At the DFT (r2SCAN) level, TaVRe [Imma] shows a total magnetic moment of 0.00 μB per formula unit.
At the vdW-DF-cx+SOC level, CsCl-type PuSe (remark: another spin order may be lower) shows a total magnetic moment of 5.50 μB per formula unit.
According to DFT-LDA, Ti₃VS₆Se₂ [P3m1] (remark: another spin order may be lower) has a total magnetic moment of 0.71 μB per formula unit.
According to DFT (r2SCAN), Nd₂BiO [P4/nmm] (remark: 4f moments left out) has a total magnetic moment of 0.00 μB per formula unit.